DFT results

- Pt₄SeS₃ (I4̄2m, #121): SG4 unit-cell volume 302.9 Å³, number of formula units Z 2
- Nb₄AsP₃ (C2, #5): DFT (PBEsol) unit-cell volume 254.9 Å³, number of formula units Z 2, volume per atom 15.93 Å³
- Sc₃In₂N₅ (R3̄m, #166): r2SCAN meta-GGA volume of the conventional unit cell (hexagonal axes) 356.2 Å³, number of formula units Z 3
- FeZn3 (P63/mmc): r2SCAN meta-GGA unit cell volume 105.4 Å³, number of formula units Z 2, volume per atom 13.18 Å³
- AgSc(CO₃)₂ (R3̄, #148): r²SCAN+D4 volume of the unit cell (hexagonal axes) 339.0 Å³, number of formula units Z 3
- MgAl₂Si₁₀O₂₄ (P1, #1): DFT (PBEsol) unit cell volume (37 atoms) 807.7 Å³, volume per atom 21.83 Å³
- Fe₃Pd₃Mn₂ (Pmmm, #47): DFT (PBEsol) (remark: not the ground state) unit cell volume (Z = 1) 106.1 Å³
- NpRh₃ (R3̄m, #166): HSE06 hybrid DFT (remark: doubtful) unit cell volume (hexagonal axes, Z = 3) 195.8 Å³, volume per atom 16.32 Å³